Simulation summary

At the vdW-DF3-opt2 level, Ti2CrAg (space group P4/mmm) shows a volume of the unit cell of 61.25 Å³ and a number of formula units Z of 1. According to AM05, PdY (space group Cmcm) has a volume of the unit cell of 173.1 Å³ and a number of atoms in the cell of 8. According to Stillinger-Weber (force field), CdHgS2 (space group P-4m2) has a volume of the unit cell of 99.94 Å³ and a number of atoms in the cell of 4. According to DFT-PBEsol, CsTlGeCl5Br (space group Imm2) has a volume of the unit cell (18 atoms) of 508.0 Å³. At the PET-OMAD-S (machine-learned potential) level, CuNaS (space group P4/nmm) shows a volume of the unit cell (Z = 2) of 97.74 Å³. At the r²SCAN+rVV10 level, Au₂GaRhSc₄ (space group R3̄m) shows a volume of the unit cell (hexagonal axes, 24 atoms) of 440.9 Å³. At the PET-OMAD-S (machine-learned potential) level, Ga₂NP (space group P3m1) shows a volume of the unit cell of 61.98 Å³ and a number of formula units Z of 1. According to DFT-PBE, K2TaSbO6 (space group Fm-3m) has a volume of the unit cell of 519.2 Å³ and a number of formula units Z of 4. At the DFT-PBEsol level, beta-CoGa shows a volume of the unit cell of 22.90 Å³ and a number of formula units Z of 1. According to PET-OMAD-S (machine-learned potential), La₃Rh₄Si₄ (space group Immm) has a volume of the unit cell (22 atoms) of 416.6 Å³. At the PET-OMat-S (machine-learned potential) level, alpha-Si3N4 (space group P31c) shows a volume of the unit cell (Z = 4) of 298.7 Å³ and a volume per atom of 10.67 Å³. At the DFT (r2SCAN) level, Cu₆SiZn (space group P6̄m2) shows a volume of the unit cell of 93.76 Å³ and a number of formula units Z of 1. At the DFT (r2SCAN) level, AgBiCa (space group Pnma) shows a volume of the unit cell (12 atoms) of 319.2 Å³ and a volume per atom of 26.60 Å³. According to DFT (r2SCAN), PdScSnZn (space group F4̄3m) has a volume of the unit cell of 284.1 Å³ and a number of atoms in the cell of 16. At the DFT (r2SCAN) level, MgPd2Au (space group C2/m) shows a volume of the unit cell of 126.6 Å³ and a number of formula units Z of 2. According to r²SCAN+rVV10, Bi₃Ca₃Rh₂ (space group Cmcm) has a volume of the unit cell (32 atoms) of 804.2 Å³. At the DFT-PBEsol level, Mg₄PbS₃Se₂ (space group C2/m) shows a volume of the unit cell of 405.9 Å³ and a number of atoms in the cell of 20. At the SOGGA level, N₈Sc₃Ti₅ (space group R3̄m) shows a volume of the unit cell (hexagonal axes) of 472.5 Å³ and a number of formula units Z of 3. At the hybrid DFT (HSE06) level, HfO₆Pd₂ (space group P3̄1m) shows a volume of the unit cell (9 atoms) of 98.92 Å³ and a volume per atom of 10.99 Å³. According to DFT (r2SCAN), CsKAgScCl6 (space group F-43m) has a volume of the unit cell (40 atoms) of 1120 Å³ and a volume per atom of 28.01 Å³. At the PET-OMat-S (machine-learned potential) level, Mo₂Te₄V (space group P1̄) shows a volume of the unit cell (7 atoms) of 158.2 Å³. At the DFT (r2SCAN) level, CsCl-type AlRu shows a volume of the unit cell (Z = 1) of 26.52 Å³. According to r²SCAN+rVV10, Bi2Se3 (space group P21/m) has a volume of the unit cell of 305.7 Å³ and a number of formula units Z of 2. According to DFT-PBEsol, Cd₂Hg₃Se₃Te₂ (space group R3m) has a volume of the unit cell (hexagonal axes) of 928.6 Å³ and a number of formula units Z of 3.